formula & symmetry & case & functional & linear specific heat coefficient γ [mJ/(mol K²)] \\
\hline
VAl2 & P6/mmm & - & PBEsol+DMFT & 11.550 \\
CoAl6Ge2 & P-6 & -3% strain applied along the [11-20] axis & PBEsol+DMFT & 8.037 \\